{"formula": "Ag2ZrSiO5", "sg": "Pnna", "xc": "r2SCAN meta-GGA", "E_form [eV/atom]": -2.26}
{"formula": "CaSbSe2F", "sg": "P4/nmm", "xc": "PET-MAD-S 1.6+D3(BJ) (machine-learned potential)", "E_form [eV/atom]": -1.89}
{"formula": "TaNi6Ga", "sg": "P-6m2", "xc": "r2SCAN+rVV10", "E_form [eV/atom]": -0.27}
{"formula": "C40 TaSi2", "sg": "P6422", "xc": "revPBE+D3", "E_form [eV/atom]": -0.70, "measured": "formation enthalpy = -119.3 kJ/mol, or -0.4122 eV/atom (hexagonal)"}
{"formula": "HfNb4Se7Te3", "sg": "P3m1", "xc": "rev-vdW-DF2", "E_form [eV/atom]": -0.80}
{"formula": "Sc3PdAg2", "sg": "P4/mmm", "xc": "r2SCAN meta-GGA", "E_form [eV/atom]": -0.48}
{"formula": "Ba2GeAsP", "sg": "P21/m", "xc": "r2SCAN+rVV10", "E_form [eV/atom]": -1.00}
{"formula": "InGa6N4Sb3", "sg": "Cm", "xc": "r2SCAN meta-GGA", "E_form [eV/atom]": -0.04}